First-principles data

According to HSE, Ag2BeSiSe4 in I-4 has a cell volume V (Z = 2) of 358.3 Å³.
According to revTPSS, V2GeC MAX phase has a cell volume of 92.80 Å³ and a number of atoms in the cell of 8.
At the r2SCAN+rVV10 level, In2PdSe4 in P2_1/c shows a volume of the unit cell (Z = 2) of 383.3 Å³.
According to r²SCAN, HfCs2S3 in Cmcm has a cell volume V (24 atoms) of 808.6 Å³.
At the r²SCAN level, Cd4HgSe2Te3 in R3m shows a cell volume V (hexagonal axes, 30 atoms) of 980.3 Å³ and a volume per atom of 32.68 Å³.
According to r2SCAN-L, InZr3 in Pm-3n has a cell volume (8 atoms) of 180.3 Å³.
According to GGA-PBEsol, NiCo4Fe3 in Amm2 has a unit cell volume of 171.1 Å³ and a number of formula units Z of 2.
At the GGA-PBEsol level, ZnMnSe2 in P-6m2 shows a unit cell volume (Z = 1) of 90.26 Å³.
According to DFT-LDA, AgNi2Si in Fm-3m has a unit cell volume of 190.3 Å³, a number of formula units Z of 4 and a volume per atom of 11.89 Å³.
At the r²SCAN level, Ga2Ca3Te2O12 in I-42d shows a unit cell volume (152 atoms) of 1920 Å³ and a volume per atom of 12.63 Å³.
According to r2SCAN0, ZnDyCsTe3 in Cmcm has a unit cell volume of 879.1 Å³ and a number of atoms in the cell of 24.
According to rev-vdW-DF2, GaIn4As3Sb2 in Cm has a unit cell volume of 620.3 Å³ and a number of formula units Z of 2.
According to GGA-PBE, CuNiMn2Sb2 in P-4m2 has a unit cell volume of 108.4 Å³ and a number of formula units Z of 1.
According to r²SCAN, chalcopyrite AgAlSe2 in I-42d has a volume of the unit cell (Z = 4) of 393.8 Å³.
At the r²SCAN level, CoRe3 in P6_3/mmc shows a cell volume V (Z = 2) of 108.3 Å³.
At the GGA-PBEsol level, W2MoTa in P4/mmm shows a cell volume V (4 atoms) of 63.98 Å³.
According to r²SCAN, Ca5SrO6 in C2/m has a conventional cell volume (Z = 2) of 344.4 Å³.
At the GGA-PBEsol level, C11b CuZr2 shows a unit cell volume (Z = 2) of 112.0 Å³ and a volume per atom of 18.67 Å³.
At the r²SCAN level, In4Tl4PtAc2 in P4/mmm shows a unit-cell volume (Z = 1) of 306.2 Å³ and a volume per atom of 27.84 Å³.
According to r2SCAN+SOC, GaCuNi2 in P4/mmm has a volume of the conventional unit cell of 45.25 Å³ and a number of atoms in the cell of 4.
According to EAM (force field), Cu4Ti3 in I4/mmm (remark: doubtful: it relaxed to a cell whose proportions differ from the given one's by over 8%) has a conventional cell volume of 202.1 Å³, a number of atoms in the cell of 14 and a volume per atom of 14.44 Å³.
At the r2SCAN-L level, Nb3Mo2Cu in P4/mmm shows a unit cell volume of 97.85 Å³, a number of formula units Z of 1 and a volume per atom of 16.31 Å³.
At the BEEF-vdW level, SnCdCu2Te4 in Aem2 shows a unit-cell volume of 1035 Å³ and a number of atoms in the cell of 32.
According to r²SCAN, Pa2BeB10 in P4/mmm has a unit-cell volume (Z = 1) of 123.8 Å³.